First-principles data

When cubic BKMgO3 (P2_13) is calculated with AMSET without the carriers' screening of phonons (r2SCAN's bands fitted to HSE06's, with spin-orbit coupling), the Seebeck coefficient calculated with AMSET at 600 K and a hole concentration of 10¹⁹ cm⁻³ is 594 μV K⁻¹.